First-principles data

| compound | space group | theory | volume per atom [Å^3/atom] |
|---|---|---|---|
| LiN3 | C2/m | DFT-r2SCAN | 10.7 |